DFT results

When trigonal GeSi3 (P3m1) is calculated with LAK, the unit cell volume is 169.7 Å³ and the number of formula units Z is 2. We ran r²SCAN on orthorhombic K2Cu3F11 (Immm) and found that its unit-cell volume is 429.1 Å³ and its number of atoms in the cell is 32. When rhombohedral Co2NiCu2 (R-3m) is calculated with GGA-PBEsol, the unit cell volume (hexagonal axes) is 161.3 Å³ and the number of formula units Z is 3. We ran vdW-DF on cubic Au3In (Pm-3m) and found that its unit cell volume is 81.36 Å³ and its number of atoms in the cell is 4.